Simulation summary

r²SCAN run on Gd2CoGe2 (C2/m) finished: unit-cell volume (20 atoms) = 408.2 Å³
r²SCAN run on Zr2Ir2GaAl (Amm2) finished: cell volume V = 204.7 Å³, number of atoms in the cell = 12
PBE+U run on Eu4SrBr10 (R-3m) finished: unit cell volume (hexagonal axes, Z = 3) = 1543 Å³
GGA-PBEsol run on Y2Fe2O5 (P42/m) finished: unit-cell volume = 203.7 Å³, number of atoms in the cell = 18, volume per atom = 11.31 Å³
MACE-MPA-0 (machine-learned potential) run on InAsS2 (R-3m) finished: cell volume (hexagonal axes, Z = 3) = 289.1 Å³
HISS run on Hf4SnPN2 (P-6m2) finished: cell volume = 124.0 Å³, number of atoms in the cell = 8
PET-OMat-S (machine-learned potential) run on AgSb (I41/amd) finished: conventional cell volume = 185.0 Å³, number of atoms in the cell = 8
DFT-LDA run on TiPtS2Se2 (P2/m) finished: volume of the conventional unit cell (Z = 1) = 116.2 Å³, volume per atom = 19.37 Å³
r2SCAN+U run on LiMn(PO4)(OH) (P-1) finished: unit-cell volume (18 atoms) = 173.3 Å³
AM05 run on Y3Al (Pm-3m) finished: cell volume V = 105.4 Å³, number of atoms in the cell = 4
rVV10 run on VMo3Te4S4 (Pm) finished: unit cell volume = 266.6 Å³, number of formula units Z = 1
r²SCAN run on YScZrO5 (P21/c) finished: unit cell volume (64 atoms) = 803.2 Å³
GGA-PBE run on NaLiNb2O6 (Cmmm) finished: cell volume V (20 atoms) = 237.6 Å³
GGA-PBEsol run on rock-salt ThN (Fm-3m) finished: cell volume (8 atoms) = 134.8 Å³
GGA-PBE run on CdCu5O6 (Cm) (remark: doubtful) finished: cell volume V (Z = 2) = 295.7 Å³, volume per atom = 12.32 Å³
r²SCAN run on InGa3As2SbP (Pm) finished: cell volume V = 200.3 Å³, number of formula units Z = 1
r²SCAN run on Nd3Te4 (I-43d) finished: unit cell volume = 873.0 Å³, number of atoms in the cell = 28
r²SCAN run on Mg3Ti5N4 (P63/mmc) finished: unit cell volume = 312.7 Å³, number of atoms in the cell = 24, volume per atom = 13.03 Å³
r²SCAN run on Sr2BiNbO6 (P4/mmm) finished: unit cell volume = 151.9 Å³, number of atoms in the cell = 10, volume per atom = 15.19 Å³
MACE-MPA-0 (machine-learned potential) run on ZrSiO4 (Cm) finished: cell volume V (12 atoms) = 289.6 Å³, volume per atom = 24.13 Å³
r²SCAN run on Ni5Al3 (R-3m) finished: volume of the unit cell (hexagonal axes, Z = 3) = 272.4 Å³, volume per atom = 11.35 Å³
SevenNet-0 (machine-learned potential) run on Na2NbVS4 (P-6m2) finished: volume of the conventional unit cell (8 atoms) = 140.9 Å³, volume per atom = 17.62 Å³
r²SCAN run on LaCo2Ge (P63/mmc) finished: volume of the unit cell = 153.6 Å³, number of atoms in the cell = 8
HISS run on In3Bi3Te5Se (Cm) finished: unit cell volume (Z = 2) = 822.6 Å³, volume per atom = 34.28 Å³
r2SCAN+rVV10 run on AgCuInGaTe4 (I-4) finished: unit cell volume = 480.5 Å³, number of atoms in the cell = 16
r²SCAN run on Ba3WO6 (C2/m) finished: volume of the conventional unit cell (Z = 2) = 339.0 Å³
r²SCAN run on Y2BiTeO8 (Cmmm) finished: unit cell volume (24 atoms) = 338.6 Å³, volume per atom = 14.11 Å³
PBE0-1/3 run on Al4HfTiO10 (Amm2) finished: unit cell volume = 335.1 Å³, number of formula units Z = 2
GGA-PBE run on Nb2AsP (Pc) finished: cell volume V = 135.0 Å³, number of formula units Z = 2
r²SCAN run on SiO2 (P42/nmc) finished: unit cell volume (Z = 10) = 322.8 Å³
PET-OMat-S (machine-learned potential) run on TaHfMoRh (P4mm) finished: unit cell volume = 68.53 Å³, number of formula units Z = 1
r2SCAN+D3(BJ) run on TiTaPtS6 (P1) finished: cell volume V = 174.8 Å³, number of formula units Z = 1